DFT results

Compound & Space group & Method & Remark & Result \\
\hline
Cu$_{9}$In$_{4}$ in which zinc replaces 8 of 16 indium atoms & - & r²SCAN & it fails the test of stability & volume change on forming from the elements -5.80 %; heat of formation -0.0403 eV/atom; energy above competing phases 0.012 eV/atom \\
Ga5Al & I4/mcm & r²SCAN & - & energy above hull 108 meV/atom; cohesive energy 2.86 eV/atom; states at Fermi level 0.36 per eV per atom; unenhanced Sommerfeld coefficient 5.16 mJ/(mol K²); density 5.68 g/cm³ \\